Formula	Symmetry	Functional	Result
fcc ScH2	-	r²SCAN	volume of the conventional unit cell (Z = 4) 108.0 Å³
Pd2MnO6	P-31m	r²SCAN+rVV10	volume of the conventional unit cell (9 atoms) 98.56 Å³
AlZr4	I4/mmm	PET-OMat-S (machine-learned potential)	volume of the conventional unit cell 218.3 Å³; number of formula units Z 2
Sr2TeI2	R-3m	SevenNet-0+D3(BJ) (machine-learned potential)	volume of the conventional unit cell (hexagonal axes) 609.9 Å³; number of formula units Z 3